Computed values

When TaMo7 (space group P4/mmm) is calculated with r2SCAN meta-GGA, the unit cell volume is 127.2 Å³ and the number of formula units Z is 1.
We ran r2SCAN meta-GGA on Sr5Mg (space group P4/mmm) and found that its unit cell volume (6 atoms) is 301.1 Å³ and its volume per atom is 50.19 Å³.
We ran DFT (PBEsol) on WMoN (space group C2/m) and found that its unit cell volume is 141.9 Å³ and its number of formula units Z is 4.
We ran DFT (PBEsol) on B4NAs3 (space group R3m) and found that its unit cell volume (hexagonal axes) is 286.7 Å³ and its number of atoms in the cell is 24.
We ran r2SCAN meta-GGA on Ba2CdAs2 (space group Pmmn) and found that its unit cell volume is 328.9 Å³, its number of formula units Z is 2 and its volume per atom is 32.89 Å³.
We ran TM on B2 RuGa (space group Pm-3m) and found that its unit cell volume is 26.91 Å³ and its number of atoms in the cell is 2.
We ran r2SCAN+rVV10 on NbO2(CO2) (space group R-3m) and found that its unit cell volume (hexagonal axes, 18 atoms) is 239.0 Å³.
When Hf2ZrSe4Te2 (space group P-3m1) is calculated with rev-vdW-DF2, the unit cell volume is 240.0 Å³ and the number of formula units Z is 1.
We ran MACE-MPA-0 (machine-learned potential) on CuFeBr2I2 (space group P1) and found that its unit cell volume is 222.4 Å³, its number of formula units Z is 1 and its volume per atom is 37.07 Å³.
When TiSi2O6 (space group C2) is calculated with r2SCAN+U, the unit cell volume is 257.6 Å³ and the number of formula units Z is 2.
We ran HSE06 hybrid DFT on ThOTe (space group P4/nmm) (remark: it relaxed far from the starting structure) and found that its unit cell volume is 144.2 Å³ and its number of formula units Z is 2.
We ran HSE06 hybrid DFT on PdNi2Al (space group P4/mmm) and found that its unit cell volume (4 atoms) is 50.88 Å³ and its volume per atom is 12.72 Å³.
We ran PBE+D3(BJ) on Mo2SSe3 (space group Cm) and found that its unit cell volume (12 atoms) is 228.7 Å³.
When titanium dioxide (space group P4_2/nmc) is calculated with optB88-vdW, the unit cell volume (6 atoms) is 60.21 Å³.
We ran PET-OMat-S (machine-learned potential) on Hg5SSe3Te (space group Imm2) and found that its unit cell volume is 624.0 Å³ and its number of atoms in the cell is 20.
When Cu2InAlSe4 (space group Fmm2) is calculated with r2SCAN meta-GGA, the unit cell volume is 735.9 Å³, the number of atoms in the cell is 32 and the volume per atom is 23.00 Å³.